Simulation summary

At the DFT-r2SCAN level, NiCu4Se4 (I-42m) shows a B0 of 69 GPa.
At the DFT-r2SCAN level, OsBaF6 (R-3m) shows a V/N of 15 Å3/atom.
According to r2SCAN+rVV10, B6As (Pmna) has a net magnetic moment μ of 0.0 μ_B/atom.
At the r2SCAN+rVV10 with HSE06 band edges level, Co on Ga's site in GaAlSb2 (P-4m2) shows an unpaired-electron count n_unp at a net charge of 0 of 2 and an unpaired-electron count n_unp at a net charge of -1 of 3.
At the DFT-r2SCAN level, Rh2Ni3 (R-3m) (remark: doubtful) shows a V/N of 12 Å3/atom.
According to r2SCAN + spin-orbit coupling, PdRbCsCl4 (Pmmm) has a valence-band spin splitting Δv of 0.00 meV, a valence-band spin-splitting strength αv of 0.00 eV Å, a conduction-band spin splitting of 0.00 meV and a spin-splitting parameter α of the conduction band of 0.00 eV Å.
At the DFT-r2SCAN level, Mo6InSe4S4 (P1) shows an occupied Se 4p band center relative to the Fermi level of -3.42 eV, a S 3p electron count per atom (filled states) of 4.5 and an occupied S 3p band center relative to the Fermi level of -3.89 eV.
At the DFT-r2SCAN level, Ge(111) covered by NiSi2 shows an areal energy density of the interface of 0.36 J m-2.
According to r2SCAN+rVV10 shifted to the HSE06 gap, SI2O6 (C2/c) has a RI at 589 nm (close to the ab-plane normal) of 1.89, a real part of the refractive index for E ∥ b at 589 nm of 2.44 and a refractive index at 589 nm in a direction 4° from the a axis of 2.49.
According to DFT-r2SCAN, VCuTe2 (P2_1/m) has a magnitude of the V spin magnetic moment with spin-orbit coupling of 2.10 μB and a total spin magnetization with SOC of 2.03 μB per formula unit.
According to DFT-r2SCAN, a SnCoF6(01-12) slab (R-3) (remark: may be polar) has a specific surface energy of 1.1 J m-2.
According to PET-OMat-S (machine-learned potential), W3Ru2CN4 (P3m1) has a lowest optical phonon frequency at Γ (imaginary shown as negative) of -173.0 cm^-1.